According to r²SCAN, LiCdPO4 [I-4] has a hole effective mass (harmonic mean over directions) of 3.721 m_e.
According to rVV10, CS2 [Pnma] has a formation energy from the elements of 0.13 eV per atom.
According to r2SCAN+U+rVV10, Rb2HgMnCl6 [Fm-3m] has an energy offset ΔE to the next same-spin valence band of 0.68 eV.
At the r2SCAN+rVV10 level, SbAsTe3 [P2_1/m] shows a total magnetic moment per atom of 0.00 Bohr magnetons per atom.
At the r²SCAN level, Ba4PtP [P2/m] (biaxially strained by -1% in the (010) plane) (remark: without LO-TO splitting) shows a top zone-centre optical mode of 210 cm⁻¹.
According to r²SCAN, HfZrSn2O8 [C2] has an electron band mass of 0.46 m_e.
According to r²SCAN, CuAg2Zn9 [P-1] has a V_zz at the Cu nucleus of 2.50 ×10²¹ V/m², a Cu quadrupolar asymmetry parameter η_Q of 0.77, a magnitude of the Cu quadrupole coupling constant of 13.3 MHz, a Cu NQR frequency ν_NQR (highest line) of 7.28 MHz, a V_zz at the Ag nucleus of 4.04 ×10²¹ V/m² and an Ag quadrupolar asymmetry parameter η_Q of 0.65.
At the r²SCAN level, the 193Ir Mössbauer spectrum of TiWIr6 [P-6m2] shows a mean IS (vs. metallic Ir) of 0.57 mm/s.
According to r²SCAN, Mg2CdZn2S5 [R3m] has a computed band-gap energy of 2.50 eV.
According to r²SCAN, V4Mn3Ga [Pmmm] (remark: may be wrong, to judge by measurements) has a Curie temperature T_C of 2330 K, a mean-field transition temperature T_MF of 3330 K, a Weiss temperature θ_W of -5500 K and a bandwidth of the spin-wave dispersion of 773 meV.
According to r2SCAN with spin–orbit coupling, holes in Mg6HfS8 [Fm-3m] has an absolute Seebeck coefficient S(T = 600 K) at doping level N = 1e+18 cm⁻³ of 720 uV/K, an absolute Seebeck coefficient S(T = 600 K) at doping level N = 1e+19 cm⁻³ of 522 uV/K, an absolute Seebeck coefficient S(T = 600 K) at doping level N = 1e+20 cm⁻³ of 326 uV/K and an absolute Seebeck coefficient S(T = 600 K) at doping level N = 1e+21 cm⁻³ of 149 uV/K.
According to r²SCAN, MgAu2Ga [P6_3/mmc] has an optical dielectric constant (real part, 633 nm) of -6.9 and a dielectric loss factor ε″ at 633 nm wavelength of 21.
At the r²SCAN level, Sr2CePaO6 [P21/c] shows a m_e* (DOS) of 14 m_e, an effective density of states in the conduction band at 300 K of 1.3e+21 cm^-3, a separation between the lowest conduction band and the next one of the same spin of 0.00 eV, an energy separation to the opposite-spin conduction band minimum of 0.01 eV, a density of states effective mass of holes of 29 m_e and an effective density of states in the valence band at 300 K of 4e+21 cm^-3.
At the r2SCAN+rVV10 level, ZrAtBr3 [Cc] shows a mean Zr Bader volume of 13.6 Å3, a mean At Bader volume of 51.9 Å3 and a mean Br Bader volume of 37.7 Å3.
At the r²SCAN level, a chalcopyrite AgAlSe2(110) slab (outermost layer Se, subsurface AgAl) shows an outward displacement of the outermost Se atoms relative to the slab centre of 0.40 Å.
According to AM05, Ni2AuAg [Fm-3m] (in the unit cell of Ni2AuSn) has a lowest optical phonon frequency at Γ (imaginary shown as negative) of 121.5 cm⁻¹.
According to r2SCAN+rVV10, a BaSrAu2As2(110) slab [Pnnm] has a surface energy per unit area of 0.83 J m⁻².
According to PBEsol+DMFT, a MnIr2Al3(110) slab [P4/mmm] (8.3 Å thick film) has a max. long-lived d moment (PM state) of 3.664 μ_B and a maximum short-time (τ = 0) d-shell moment of 3.778 μ_B.
At the r²SCAN level, the O 1s core level of rutile TiO2 [P42/mnm] (reference: IrO2, in space group 136) shows a binding energy below the valence band edge of 528.03 eV, a BE shift of -1.97 eV, an initial-state core-level shift of -2.94 eV and a core-hole screening contribution to the binding energy shift of 0.98 eV.
At the PBEsol+DMFT level, Ti3Ga2 [C2/m] shows a max. long-lived d moment (PM state) of 0.286 μ_B, a maximum short-time (τ = 0) d-shell moment of 1.663 μ_B and a QP mass enhancement of 1.276.
According to HSE06 with spin–orbit coupling, conduction electrons in Sr(HSeO3)2 [P-1] has an absolute Seebeck coefficient S(T = 600 K) at doping level N = 1e+18 cm⁻³ of -792 uV/K, an absolute Seebeck coefficient S(T = 600 K) at doping level N = 1e+19 cm⁻³ of -594 uV/K, an absolute Seebeck coefficient S(T = 600 K) at doping level N = 1e+20 cm⁻³ of -396 uV/K and an absolute Seebeck coefficient S(T = 600 K) at doping level N = 1e+21 cm⁻³ of -199 uV/K.
At the r²SCAN level, Ba3Pt2Zn3 [Cmcm] shows a computed E_gap with SO coupling of 0.00 eV.
At the r2SCAN+rVV10 level, IrAsS3 [P2_1] shows a V/N of 20.0 Å³/atom.
At the r2SCAN+U level, KFe(SO5)(SO4) [P2_1/m] shows a shortest O–O bond length of 1.44 Å, a minimum S–O interatomic distance of 1.44 Å, a minimum Fe–O interatomic distance of 1.90 Å and a minimum K–O interatomic distance of 2.66 Å.